DFT results

Task: estimate the SevenNet-l3i5 (machine-learned potential) result for L12 PtCu3 (+1.5% equibiaxial strain in (111), other strain components zero).
Answer: lowest optical phonon at the zone centre (negative if imaginary) 116.1 cm⁻¹

Task: estimate the r2SCAN result for RuPtAgTa [F-43m, #216].
Answer: lowest optical phonon at the zone centre (negative if imaginary) 130.5 cm⁻¹

Task: estimate the PBEsol result for ordered Mg0.5Zn0.5O [R-3m, #166].
Answer: lowest optical phonon at the zone centre (negative if imaginary) 165.1 cm⁻¹, mean electronic relative permittivity 4.030, long-wavelength refractive index (mean over directions) 2.007 and birefringence (extraordinary less ordinary index) -0.018

Q: What does PBEsol give for TiSi3C4 [P-4m2]?
A: The lowest optical phonon at the zone centre (negative if imaginary) is 175.4 cm⁻¹.

Q: What does SevenNet-0 (machine-learned potential) give for InGaAlSb3 [Cm]?
A: The lowest optical phonon at the zone centre (negative if imaginary) is 48.83 cm⁻¹.

Task: estimate the Stillinger-Weber (force field) result for ordered Hg0.5Zn0.5S0.5Se0.5 [P3m1, #156] (ε_biax = +1.6% in the (0001) plane).
Answer: lowest optical phonon at the zone centre (negative if imaginary) 39.23 cm⁻¹

Task: estimate the r2SCAN result for hexagonal NiS.
Answer: lowest optical phonon at the zone centre (negative if imaginary) 99.66 cm⁻¹

Task: estimate the MEAM (force field) result for Ti [P6/mmm] (-1.5% biaxial strain in the (0001) plane).
Answer: lowest optical phonon at the zone centre (negative if imaginary) 72.01 cm⁻¹

Task: estimate the rev-vdW-DF2 result for TiGe3 [I4/mmm, #139].
Answer: lowest optical phonon at the zone centre (negative if imaginary) 43.84 cm⁻¹

Task: estimate the PBEsol result for Nb3CN2 [I4/mmm, #139].
Answer: lowest optical phonon at the zone centre (negative if imaginary) 126.2 cm⁻¹

Q: What does PBEsol give for ceria (CeO2) [Fm-3m] (-2% biaxial strain in the (001) plane)?
A: The lowest optical phonon at the zone centre (negative if imaginary) is 300.3 cm⁻¹.

Task: estimate the SevenNet-l3i5+D3(BJ) (machine-learned potential) result for SiO2 [P3_121, #152].
Answer: lowest optical phonon at the zone centre (negative if imaginary) 128.1 cm⁻¹

Q: What does PBEsol give for alpha-Li2O (ε_biax = +1.2% in the (111) plane)?
A: The lowest optical phonon at the zone centre (negative if imaginary) is 426.6 cm⁻¹.

Task: estimate the MACE-MPA-0 (machine-learned potential) result for Ti2RuAl5 [P4/mmm].
Answer: lowest optical phonon at the zone centre (negative if imaginary) -37.52 cm⁻¹

Task: estimate the GFN1-xTB (tight binding) result for ordered InP0.5As0.5 [I-42d, #122].
Answer: lowest optical phonon at the zone centre (negative if imaginary) 32.15 cm⁻¹

Q: What does PBEsol give for 3R-CuAlO2 (ε_biax = -3% in the (0001) plane)?
A: The lowest optical phonon at the zone centre (negative if imaginary) is 146.4 cm⁻¹, the mean lattice thermal conductivity at 300 K is 87.76 W/(m K), the lattice thermal conductivity across the c axis at 300 K is 86.56 W/(m K) and the mean lattice thermal conductivity at 300 K with a single isotope of each element is 89.32 W/(m K).
Experimentally, unstrained CuAlO2 (delafossite, R-3m) has a thermal conductivity of 3.5 W/(m K) (298 K, bulk material) and a thermal conductivity of 3.5 W/(m K) (298 K).

Q: What does PBEsol+SOC give for ordered AlAs0.5Sb0.5 [P-4m2, #115]?
A: The lowest optical phonon at the zone centre (negative if imaginary) is 73.25 cm⁻¹.

Q: What does r2SCAN+D3(BJ) give for ordered AlTe0.5Se0.5 [P6_3mc, #186]?
A: The lowest optical phonon at the zone centre (negative if imaginary) is 18.36 cm⁻¹.

Q: What does PET-OMAD-S (machine-learned potential) give for antifluorite Mg2Sn [Fm-3m, #225] (cell parameters taken from Mg2Pb)?
A: The lowest optical phonon at the zone centre (negative if imaginary) is 170.8 cm⁻¹.

Task: estimate the PBEsol result for Sr2ZnN2 [I4/mmm, #139] (pressure: 5 GPa).
Answer: lowest optical phonon at the zone centre (negative if imaginary) 107.6 cm⁻¹, mean lattice thermal conductivity at 300 K 10.29 W/(m K), lattice thermal conductivity across the c axis at 300 K 9.183 W/(m K), lattice thermal conductivity along the c axis at 300 K 12.50 W/(m K) and mean lattice thermal conductivity at 300 K with a single isotope of each element 10.70 W/(m K)

Task: estimate the PBEsol result for SrZn2Sb2 [P-3m1].
Answer: lowest optical phonon at the zone centre (negative if imaginary) 32.36 cm⁻¹

Task: estimate the PBEsol result for fluorite-type CoSi2 (uniaxial strain ε = +0.75% along [001]).
Answer: lowest optical phonon at the zone centre (negative if imaginary) 331.9 cm⁻¹, resistivity from phonons at 300 K (in the basal plane) 9.234 μΩ cm, resistivity from phonons at 300 K (along c) 9.011 μΩ cm, electron-phonon coupling constant λ 0.379 and electrons' mean free path at 300 K 10.74 nm
When unstrained CoSi2 (Fm-3m) is measured, the resistivity is 24 μΩ cm and the resistivity is 15 μΩ cm (single crystal, 298 K, high residual resistivity from defects).

Task: estimate the GFN1-xTB (tight binding) result for a sheet of Mo2SeS3 (+1.6% biaxial strain in its plane).
Answer: lowest optical phonon at the zone centre (negative if imaginary) 103.0 cm⁻¹

Task: estimate the PBEsol result for Nowotny–Juza LiMgAs.
Answer: lowest optical phonon at the zone centre (negative if imaginary) 248.3 cm⁻¹, mean lattice thermal conductivity at 300 K 9.575 W/(m K) and mean lattice thermal conductivity at 300 K with a single isotope of each element 9.753 W/(m K)